According to HSE06, K₃NaO₉Re₂ [P6₃/mmc, #194] has a calculated direct band gap of 3.44 eV, a calculated SOC-corrected band gap of 3.36 eV and a calculated spin-orbit-corrected direct band-gap energy of 3.36 eV.